First-principles data

Task: estimate the PET-OMAD-S (machine-learned potential) result for MgCdPt2In2 (space group P-4m2).
Answer: unit cell volume (6 atoms) 126.9 Å³ and volume per atom 21.14 Å³

Task: estimate the DFT-r2SCAN result for Cu$_{2}$ZnIn$_{2}$Se$_{4}$S (space group #8).
Answer: unit cell volume (20 atoms) 469.9 Å³

Q: What does DFT-r2SCAN give for V$_{6}$MnGa (space group #123)?
A: The unit cell volume is 105.4 Å³, the number of atoms in the cell is 8 and the volume per atom is 13.17 Å³.

Task: estimate the r2SCAN+rVV10 result for Fr2ReI6 (space group Fm-3m).
Answer: unit cell volume 1516 Å³, number of atoms in the cell 36 and volume per atom 42.10 Å³